r2SCAN with HSE06 band edges gives P on Ga's site in Ca3Ga2P4 in C2/c (remark: further charges may be stable) a transition level ε(2+/0) measured from the VBM of 0.44 eV, a transition level ε(2+/0) measured down from the CBM of 1.24 eV, a transition level ε(0/2-) measured from the VBM of 1.13 eV and a transition level ε(0/2-) measured down from the CBM of 0.55 eV.
r2SCAN+D3(BJ) gives AsSe2 in C2/m, No. 12 a computed band gap Eg of 0.75 eV.
PBEsol+DMFT predicts that Mn4GaGe3 in R3, No. 146 has a largest long-lived d-shell local moment in the paramagnetic state of 1.447 Bohr magnetons, a largest instantaneous d-shell moment m_inst of 2.380 Bohr magnetons and a quasiparticle mass enhancement of 3.113.
r2SCAN+rVV10 gives amorphous 39.5SnO2–16.3Ga2O3–30.2ZnO–14SiO2 (mol%) (remark: a learned potential made the glass) a density ρ of 5.44 g cm⁻³.